compound & symmetry & functional & CBM effective mass [m_0] \\
\hline
tetragonal sodium thiophosphate & P$\bar{4}$2$_1$c, No. 114 & DFT (r2SCAN) & 0.65 \\
C$_{28}$H$_{36}$S$_2$ & P$\bar{1}$, No. 2 & r2SCAN+rVV10 & 3.30 \\